{"compound": "BaZr2SnO6", "space_group": "R3m", "method": "perturbation theory for the dielectric response (r²SCAN)", "electronic permittivity behind the polarons": 4.90}